First-principles data

formula; symmetry; method; spin moment of niobium [μ_B]; spin moment of cobalt [μ_B]
NbCo3; P63mc; vdW-DF2; 0.27; 1.42